{"compound": "monoclinic Ta2Nd2O7Cl2", "space_group": "C2/m", "system": "at 300 K", "method": "r²SCAN", "frequency below which phonons contribute 50% of κ_L in 100 nm grains [1/cm]": 82, "frequency below which phonons contribute 90% of κ_L in 100 nm grains [1/cm]": 288}